First-principles data

crystal; symmetry; theory; widening of HSE06's gap by G0W0 [eV]
K4CdO3; Imm2; derived from G0W0@HSE06; 0.96